First-principles data

crystal	space group	case	functional	remark	result
dehydroxylated pyrophyllite (Al2Si4O11)	P-1	+0.75% uniaxial strain along [010]	rVV10	-	wavenumber of the lowest-lying optical phonon at the Brillouin zone centre (negative if imaginary) 79.64 cm-1
BaPd3S4	Pm-3n	-	DFT-r2SCAN	-	⟨q$_{Bader}$⟩(Ba) 1.41 e; ⟨q$_{Bader}$⟩(Pd) 0.37 e; ⟨q$_{Bader}$⟩(S) -0.63 e
YbAg2	Imma	-	DFT-r2SCAN	-	elastic constant C$_{11}$ 100 GPa; elastic constant C$_{12}$ 39.4 GPa; elastic constant C$_{13}$ 75.5 GPa; elastic constant C$_{22}$ 80.4 GPa; elastic constant C$_{23}$ 39.1 GPa; elastic constant C$_{33}$ 102 GPa
PdAu2F8	P21/c	at 300 K	DFT-r2SCAN	-	50% quantile of the κ$_L$-weighted phonon frequency distribution for a 100 nm grain size 41 cm-1; 90% quantile of the κ$_L$-weighted phonon frequency distribution for a 100 nm grain size 124 cm-1
Ta$_4$SiC$_5$	R3m, rhombohedral	-	rev-vdW-DF2	-	formation enthalpy 0.39 eV/atom
Y$_2$Ag$_3$AuAl$_4$	P$\bar{4}$m2, tetragonal	-	DFT-r2SCAN	-	calculated energy gap including spin-orbit interaction 0.00 eV
TlCaIn2Br5	Cmc21	-	r²SCAN+rVV10	-	formation enthalpy -1.24 eV/atom
film of orthorhombic YF$_3$(010) on P-AuBr(001)	-	-	r²SCAN+rVV10	-	interfacial work of separation 0.207 J/m2; minimum interfacial distance 2.99 Å; interface dipole (ID) 0.134 eV
InGa2B2Bi5	R3m	+3.6% biaxial strain in the (0001) plane	vdW-DF	-	calculated E$_{gap}$ 0.00 eV
Cs2Cu3MnF12	R-3m	-	r²SCAN+U	-	convex hull distance ΔE$_{hull}$ 0.0 meV/atom; density ρ 4.39 g/cc
Mn$_6$Ni$_{16}$As$_7$	Fm$\bar{3}$m, cubic	-	DFT-r2SCAN	-	shear modulus 75 GPa; elastic modulus (E) 196 GPa
hexagonal Ta$_2$N	P$\bar{3}$1m, trigonal	dilute solid solution of phosphorus	DFT-r2SCAN	it replaces N; with a chemical potential of -3.08 eV for the replaced atom	E$_{sol}$ relative to the pure solute element 0.24 eV